Calculated properties

[SevenNet-l3i5 (machine-learned potential)] Mg2ZnO3 (space group P63/mmc): conventional cell volume (Z = 2) = 138.4 Å³
[PET-OMat-S (machine-learned potential)] Pb2HfTiO6 (space group I4mm): volume of the unit cell = 274.4 Å³, number of atoms in the cell = 20
[MS0] Al2GaIn5N8 (space group Cm): unit cell volume = 437.2 Å³, number of formula units Z = 2, volume per atom = 13.66 Å³
[HSE] Nb8Rh (space group I4/mmm): volume of the conventional unit cell (18 atoms) = 310.5 Å³, volume per atom = 17.25 Å³
[r²SCAN] HfO6Zr2 (space group Pbca): cell volume = 807.1 Å³, number of formula units Z = 8, volume per atom = 11.21 Å³
[r²SCAN] AlAs3Ga2 (space group Imm2): volume of the unit cell = 273.6 Å³, number of atoms in the cell = 12
[r²SCAN] O2RbSc (space group R-3m): unit cell volume (hexagonal axes) = 175.8 Å³, number of formula units Z = 3
[DFT-LDA] Cu3Au-type HfIr3: unit-cell volume (4 atoms) = 59.58 Å³